{"compound": "orthorhombic CdCaRb2Sb2", "space_group": "Ibam", "method": "r2SCAN+rVV10", "electron effective mass along a [mₑ]": 0.33, "conduction-band effective mass along c [mₑ]": 0.89, "electron effective mass along b [mₑ]": 18}
{"compound": "monoclinic ULaCs2Se4", "space_group": "P2/m", "method": "r2SCAN+rVV10", "me* (6° from [100]) [mₑ]": 0.39, "electron effective mass along b [mₑ]": 0.44, "effective electron mass at 6° to the ab-plane normal [mₑ]": 0.63}
{"compound": "triclinic TcTlCl4", "space_group": "P-1", "method": "r2SCAN+rVV10", "electron effective mass me* (16° off the b-axis) [mₑ]": 2.2, "electron mass 13° off the [011] direction [mₑ]": 2.3, "electron eff. mass (3° off the (100) normal) [mₑ]": 5.6}
{"compound": "tetragonal FeAl2S4 (iron thioaluminate)", "space_group": "I-42m", "method": "r²SCAN", "effective mass of electrons in the (001) plane [mₑ]": 17, "conduction-band effective mass along c [mₑ]": 8.3}
{"compound": "orthorhombic ZnCuCsS2", "space_group": "Cmme", "method": "r2SCAN+rVV10", "electron effective mass along b [mₑ]": 0.42, "conduction-band effective mass along c [mₑ]": 0.44, "electron effective mass along a [mₑ]": 0.50}
{"compound": "tetragonal Mn2K3Cl7", "space_group": "I4/mmm", "method": "r2SCAN+U+rVV10", "effective mass of electrons in the (001) plane [mₑ]": 2.7}
{"compound": "trigonal ordered Cs0.5K0.5Se0.5S0.5", "space_group": "P3m1", "method": "r2SCAN+rVV10", "effective mass of electrons in the (001) plane [mₑ]": 0.99, "conduction-band effective mass along c [mₑ]": 0.21}
{"compound": "monoclinic ThTl2I4Br2", "space_group": "C2/m", "method": "r2SCAN+rVV10", "effective electron mass at 13° to the ab-plane normal [mₑ]": 1.3, "effective mass of electrons in the plane perpendicular to that direction [mₑ]": 0.43}
{"compound": "C8H16N6O6S2", "space_group": "P-1", "method": "r2SCAN+rVV10", "electron effective mass me* (4° off the b-axis) [mₑ]": 2.6, "electron mass 13° off the [101] direction [mₑ]": 31, "[10−1]-direction electron mass [mₑ]": 43}
{"compound": "Ga4GeSe7", "space_group": "Pc", "method": "r2SCAN+rVV10", "electron effective mass along a [mₑ]": 0.20, "electron effective mass along b [mₑ]": 0.25, "electron effective mass perpendicular to the ab plane [mₑ]": 0.94}
{"compound": "rhombohedral NpKS2", "space_group": "R-3m", "method": "r2SCAN+rVV10", "effective mass of electrons in the (001) plane [mₑ]": 0.37, "conduction-band effective mass along c [mₑ]": 0.72}
{"compound": "rhombohedral NpNa6O6", "space_group": "R-3", "method": "r²SCAN", "effective mass of electrons in the (001) plane [mₑ]": 10, "conduction-band effective mass along c [mₑ]": 18}
{"compound": "monoclinic C2H8Cl3MnN", "space_group": "P21/c", "method": "r2SCAN+rVV10", "electron effective mass me* at 2° from c [mₑ]": 17}
{"compound": "monoclinic Mg2BaF8", "space_group": "C2/m", "method": "r²SCAN", "conduction-band effective mass along c [mₑ]": 3.6}
{"compound": "tetragonal V(CO3)2 (vanadium(IV) carbonate)", "space_group": "I-42d", "method": "r2SCAN+U", "effective mass of electrons in the (001) plane [mₑ]": 1.3, "conduction-band effective mass along c [mₑ]": 1.2}
{"compound": "tetragonal ZnGdSbO", "space_group": "P4/nmm", "method": "r²SCAN", "effective mass of electrons in the (001) plane [mₑ]": 0.28, "conduction-band effective mass along c [mₑ]": 2.3}
{"compound": "ilmenite-type VMnO3", "space_group": "P-1", "method": "r2SCAN+U", "electron effective mass me* (12° off the b-axis) [mₑ]": 3.9, "electron mass 18° off the [1−11] direction [mₑ]": 10, "electron eff. mass (21° off the (100) normal) [mₑ]": 24}
{"compound": "monoclinic Ba3S4I2", "space_group": "C2/c", "method": "r2SCAN+rVV10", "electron mass 23° off the [101] direction [mₑ]": 0.65, "electron effective mass along b [mₑ]": 1.4, "electron mass 9° off the [10−1] direction [mₑ]": 48}
{"compound": "rhombohedral MnTiS3O12", "space_group": "R3c", "method": "r2SCAN+U", "effective mass of electrons in the (001) plane [mₑ]": 6.7, "conduction-band effective mass along c [mₑ]": 5.5}
{"compound": "triclinic (C6H8N2)(C6Br2F4)", "space_group": "P-1", "method": "r2SCAN+rVV10", "me* (15° from [100]) [mₑ]": 1.7, "me* at 16° from the (010) plane normal [mₑ]": 2.5}
{"compound": "monoclinic Zn2CdAsI3", "space_group": "Pm", "method": "r2SCAN+rVV10", "electron effective mass along b [mₑ]": 0.16, "conduction-band effective mass along c [mₑ]": 0.16, "electron effective mass along a [mₑ]": 0.22}
{"compound": "PbSe2", "space_group": "C2/m", "method": "r2SCAN+rVV10", "electron effective mass along b [mₑ]": 0.17, "electron mass 7° off the [10−1] direction [mₑ]": 0.34, "electron mass 18° off the [101] direction [mₑ]": 0.67}
{"compound": "orthorhombic LuBaLiSe3", "space_group": "Cmcm", "method": "r2SCAN+rVV10", "electron effective mass along a [mₑ]": 0.28, "electron effective mass along b [mₑ]": 0.55, "conduction-band effective mass along c [mₑ]": 0.77}
{"compound": "monoclinic SnHfK2S4", "space_group": "P2/m", "method": "r2SCAN+rVV10", "electron effective mass along b [mₑ]": 0.28, "electron mass 2° off the [101] direction [mₑ]": 1.1, "electron mass 5° off the [10−1] direction [mₑ]": 20}